## LaMoO4 [C2/c]
r2SCAN+U results
unit cell volume (Z = 4): 330.2 Å³

## PNbO4 [Pna21]
SevenNet-0 (machine-learned potential) results
unit cell volume (Z = 4): 329.8 Å³

## 5H-BaCrO3 [P-3m1]
DFT (PBEsol) results
remark: not the ground state
unit cell volume (Z = 5): 305.5 Å³
volume per atom: 12.22 Å³

## Zr2TaNb5Se12 [P1]
DFT (PBEsol) results
unit cell volume: 459.4 Å³
number of atoms in the cell: 20

## Sc2MoB6 [P6/mmm]
DFT-LDA results
unit cell volume: 80.24 Å³
number of formula units Z: 1

## Li2GeMoS6 [R-3]
PET-MAD-S 1.6 (machine-learned potential) results
unit cell volume (hexagonal axes): 528.4 Å³
number of atoms in the cell: 30

## ThNI [P4/nmm]
r2SCAN+rVV10 results
unit cell volume: 156.4 Å³
number of formula units Z: 2
volume per atom: 26.06 Å³

## Rh3Ni [P-6m2]
r2SCAN meta-GGA results
remark: not the ground state; doubtful
unit cell volume: 52.23 Å³
number of formula units Z: 1
volume per atom: 13.06 Å³

## Fe3Pd13 [Amm2]
r2SCAN meta-GGA results
unit cell volume (32 atoms): 465.9 Å³

## KSrBiI6 [P312]
MACE-MPA-0 (machine-learned potential) results
unit cell volume: 460.6 Å³
number of atoms in the cell: 9
volume per atom: 51.18 Å³

## FeVF6 [P21/c]
r2SCAN meta-GGA results
unit cell volume (Z = 2): 205.9 Å³

## CaLi2SiSTe3 [Cm]
HSE06 hybrid DFT results
unit cell volume (Z = 2): 426.8 Å³

## ZrO2 [P42/nmc]
r2SCAN meta-GGA results
unit cell volume: 67.80 Å³
number of formula units Z: 2

## In2GaP3 [I-4m2]
DFT (PBE) results
unit cell volume (Z = 2): 294.0 Å³

## AuZrAsO5 [C2/c]
AM05 results
unit cell volume: 479.0 Å³
number of atoms in the cell: 32

## ZnCN2 [R3m]
r2SCAN meta-GGA results
unit cell volume (hexagonal axes): 486.0 Å³
number of formula units Z: 9